1. MgSbSe3 (space group No. 148): rev-vdW-DF2 unit-cell volume (hexagonal axes, Z = 6) 798.6 Å³